Simulation summary

formula & symmetry & theory & E above hull [meV/atom] & cohesive energy [eV/atom] & density of states at the Fermi level [per eV per atom] & γ_band [mJ/(mol K²)] & ρ [g/cc] \\
\hline
La₃Ni₂Zn₇ & R-3m & r2SCAN & 76 & 2.94 & 0.46 & 13.0 & 7.40 \\